Calculated properties

| Formula | Symmetry | Case | Method | Remark | Result |
|---|---|---|---|---|---|
| Ba2NCl | R-3m | (0001) surface, ending in half a plane of Cl over Ba | r2SCAN+rVV10 | - | surface energy 0.6 J/m² |
| K2MgSnSe4 | I-4 | - | DFT (r2SCAN) | - | lowest optical phonon at the zone centre (negative if imaginary) 46.27 cm⁻¹; mean electronic relative permittivity 4.427; long-wavelength refractive index (mean over directions) 2.104; birefringence (extraordinary less ordinary index) -0.065 |
| Sc3Zn2Al | Cmmm | - | DFT (r2SCAN) | - | reflectance (450 nm) 49 %; reflectance (550 nm) 54 %; reflectance (633 nm) 56 %; reflectance (650 nm) 56 % |
| AgC3N2H6S | #2 | P_N, 2i, frac. coords. 0.24 0.68 0.69, atomic μ fixed by the host's decomposition phases | r2SCAN+rVV10 with HSE06 band edges | further charges may be stable | formation energy with Fermi level in mid gap 2.17 eV |
| ScCu2 | I4/mmm | - | DFT (r2SCAN) | - | elastic constant (C11) 142 GPa; elastic constant (C12) 101 GPa; elastic constant (C13) 86.7 GPa; elastic constant (C33) 180 GPa; elastic constant (C44) 50.9 GPa; elastic constant (C66) 98.6 GPa |
| C10H8AgN2O10V4 | #2 | - | r2SCAN+rVV10 | - | electrons per atom (filled shells, O 2p) 4.7; band centre from the Fermi level (filled shells, O 2p) -4.54 eV; electrons per atom (filled shells, N 2p) 3.4; band centre from the Fermi level (filled shells, N 2p) -5.72 eV; electrons per atom (filled shells, H 1s) 0.7; band centre from the Fermi level (filled shells, H 1s) -6.98 eV |
| MnO6Sc2V | #146 | - | MACE-MPA-0 (machine-learned potential) | - | lowest optical phonon at the zone centre (negative if imaginary) 23.41 cm⁻¹ |
| GeLaPt2 | #63 | - | DFT (r2SCAN) | - | shear modulus 15.6 GPa; Young's modulus 44.9 GPa; Poisson ratio 0.44; density 12.1 g/cm³; hydrostatic bulk modulus 123 GPa; universal anisotropy index 11 |